First-principles data

[HSE06 with spin-orbit coupling] HgP2 [No. 164]: excess of the least direct gap over the band gap by HSE06 with spin-orbit coupling = 0.44 eV, narrowing of HSE06's band gap by spin-orbit coupling = 0.10 eV